formula & space group & case & method & remark & cleavage energy [J/m2] \\
\hline
PtTa₂Se₆ & C2/m & free-standing 2D crystal, 1 ML & rVV10 & - & 0.44 \\
Na₂UI₆ & R3̄ & free-standing 2D crystal, 1 ML & LDA+U & doubtful: the reference from which the result counts may be unsound & -0.03 \\
Ca₂HgBr₆ & C2/m & free-standing 2D crystal, 4-layer & r2SCAN+D3(BJ)-ATM & - & 0.16 \\
tin diselenide (SnSe₂) & R3̄m & free-standing 2D crystal, 1 ML & r2SCAN+D3(BJ) & - & 0.27 \\
ScSbSe₂Te & Cm & free-standing 2D crystal, 3-layer & r2SCAN+D3(BJ) & - & 0.35 \\
Ti₂Pt₃Se₁₀ & C2/m & free-standing 2D crystal, 1 ML & r2SCAN+D3(BJ) & - & 0.42 \\
CaSb2F12 & C2 & sheet, 2 layers & SevenNet-l3i5+D3(BJ) (machine-learned potential) & - & 0.09 \\
WReS₃Se & Cm & free-standing 2D crystal, 1 ML & rVV10 & - & 0.50 \\
FeCuO & P4/nmm & free-standing 2D crystal, 1 ML & rVV10 & not the ground state & 0.88 \\
MnC2O6 & R-3 & sheet, 2 layers & rVV10 & - & 0.33 \\
WMoSSe₃ & Pm & free-standing 2D crystal, 2-layer & PET-OMAD-S+D3(BJ) (machine-learned potential) & - & 0.92 \\
ordered SnTe₀.₂₅S₁.₇₅ & P3m1 & free-standing 2D crystal, 1 ML & r2SCAN+D3(BJ) & - & 0.28 \\
BiSb₃SeTe₅ & Cm & free-standing 2D crystal, 2-layer & r2SCAN+D3(BJ) & - & 0.33 \\
Pt2Se3Te & P2/m & sheet, 2 layers & rVV10 & - & 0.63 \\
Bi2S2Se & R-3m & sheet, 2 layers & rVV10 & - & 0.38 \\
Sb3AsSe6 & P21/m & sheet, 1 layer & HSE06+D3 & - & 0.34 \\
ordered WS₁.₅Te₀.₅ & P2/m & free-standing 2D crystal, 3-layer & rVV10 & - & 0.49 \\
Nb₂Mo₂S₃Se₅ & Cm & free-standing 2D crystal, 1 ML & rVV10 & - & 0.48 \\
IrSnS4 & C2/m & sheet, 4 layers & rVV10 & - & 0.46 \\
OsO₂Cl₂ & I4/mmm & free-standing 2D crystal, 1 ML & rVV10 & doubtful & 0.33 \\
VSnS4 & Pmn21 & sheet, 2 layers & rVV10 & - & 0.43 \\
Hf₂TaSe₃Te₃ & Cm & free-standing 2D crystal, 2-layer & r2SCAN+D3(BJ) & - & 0.38 \\
SbSeCl & P6₃mc & free-standing 2D crystal, 1 ML & DFT-LDA & - & 0.19 \\
SnPt3S8 & P2/m & sheet, 1 layer & HSE06+D3 & - & 0.28 \\